| Crystal | Space group | Method | Remark | Magnetic moment [μB per formula unit] |
|---|---|---|---|---|
| Y$_{2}$Mn$_{2}$CoCuGe$_{4}$ | C222, No. 21 | MVS | another spin order may be lower | 8.67 |
| Sc$_{3}$MgSi | I4/mcm, No. 140 | r²SCAN | - | 0.00 |
| α-HfNBr | - | rev-vdW-DF2 | - | 0.00 |
| Cr$_{2}$GaC MAX phase | - | LDA | - | 0.00 |
| U$_{2}$Ni$_{2}$In | P4/mbm, No. 127 | HSE | other calculations of this phase find no net moment | 4.34 |
| Rb$_{2}$CuCrI$_{6}$ | P$\bar{3}$m1, No. 164 | r²SCAN | another spin order may be lower | 3.0 |
| Cu$_{2}$CdGeSe$_{2}$S$_{2}$ | C2, No. 5 | r2SCAN+rVV10 | - | 0.00 |
| Hf$_{2}$Zr$_{3}$In$_{3}$ | Immm, No. 71 | r²SCAN | - | 0.00 |
| CoAlO3 | R32 | r2SCAN+U | - | 0.00 |
| GaV$_{2}$O$_{4}$ | I4$_{1}$md, No. 109 | r2SCAN+U | - | 0.00 |
| V$_{2}$Te$_{3}$ | R$\bar{3}$, No. 148 | r²SCAN | another spin order may be lower | 4.10 |
| LiBS$_{3}$ | P2$_{1}$/c, No. 14 | r2SCAN+rVV10 | - | 0.00 |
| CaCoF$_{5}$ | Immm, No. 71 | LDA+U | - | 0.00 |
| AgI | Cm, No. 8 | HSEsol | - | 0.00 |
| YTaN2 | P63/mmc | r2SCAN+rVV10 | - | 0.00 |
| FeIr$_{2}$ | Fmmm, No. 69 | GGA-PBEsol | - | 0.00 |
| Cs$_{2}$Cd$_{5}$SnSe$_{8}$ | C2/c, No. 15 | r²SCAN | - | 0.00 |
| Ag$_{3}$PTe$_{4}$ | Pmn2$_{1}$, No. 31 | r2SCAN+rVV10 | - | 0.00 |
| CaMgN2 | P63/mmc | r²SCAN | - | 0.00 |
| Mn$_{5}$CuF$_{12}$ | Cmmm, No. 65 | r²SCAN | another spin order may be lower | 4.00 |
| TlCu$_{2}$FeS$_{3}$ | Pma2, No. 28 | r²SCAN | - | 0.00 |
| TiNi2Cu | P63/mmc | r²SCAN | - | 0.39 |
| Li$_{2}$IBr | R3, No. 146 | GGA-PBE | - | 0.00 |
| PbIBr | I4/m | r2SCAN+rVV10 | - | 0.00 |